Computed values

Rb12NpO7 (R-3) / r²SCAN+rVV10 / number of electrons per f.u. not assigned to any atom 0.44
InSn (Pmmn) / SG4 / cell volume per atom 26 Å3/atom